{"compound": "lanthanum lutetium oxide", "space_group": "P-3m1, No. 164", "method": "MACE-MPA-0+D3(BJ) (machine-learned potential)", "volume of the conventional unit cell (Z = 2) [Å³]": 142.1, "volume per atom [Å³]": 14.21}